At the PBE+D3(BJ) level, a free-standing 2D crystal of CdInAlS4 (R3m) (1-layer slab) shows a cleavage energy E_cl of 0.29 J m-2.

According to DFT-LDA, a free-standing 2D crystal of In2NCl (Pmn21) (1-layer slab) has a cleavage energy E_cl of 0.34 J m-2.

At the PET-MAD-S 1.6+D3(BJ) (machine-learned potential) level, a free-standing 2D crystal of tetradymite Bi2Te2S (1-layer slab) shows a cleavage energy E_cl of 0.34 J m-2.

At the CHGNet 0.3.0+D3(BJ) (machine-learned potential) level, a free-standing 2D crystal of AlSe (C2/m) (2 ML) shows a cleavage energy E_cl of 0.60 J m-2.

According to CHGNet 0.3.0+D3(BJ) (machine-learned potential), a sheet of InGaSe2 (Pm) (1 layer) has a cleavage energy E_cl of 0.38 J m-2.

According to DFT-LDA, a free-standing 2D crystal of romarchite (SnO) (1-layer slab) has a cleavage energy E_cl of 0.52 J m-2.

At the rVV10 level, a free-standing 2D crystal of SnSb2Se2Te2 (R3m) (1-layer slab) shows a cleavage energy E_cl of 0.49 J m-2.

At the PBE+D3(BJ) level, a free-standing 2D crystal of ordered AlSe0.5S0.5 (R3m) (2 ML) shows a cleavage energy E_cl of 0.29 J m-2.

According to rev-vdW-DF2, a free-standing 2D crystal of α-GeSe (Pnma) (2 ML) (remark: doubtful) has a cleavage energy E_cl of 0.47 J m-2.

According to rev-vdW-DF2, a free-standing 2D crystal of orthorhombic GeS (2 ML) has a cleavage energy E_cl of 0.50 J m-2.

At the PBE+D3(BJ) level, a free-standing 2D crystal of BiSbSeTe2 (C2/m) (2 ML) shows a cleavage energy E_cl of 0.44 J m-2.

At the PBE+D3(BJ) level, a free-standing 2D crystal of SnHgSe2 (Cm) (4 ML) shows a cleavage energy E_cl of 0.51 J m-2.